Calculated properties

crystal  symmetry  method  unit cell volume [Å³]  number of formula units Z
K₂Sn₂Se₅  C2/c  r²SCAN+rVV10  1067  4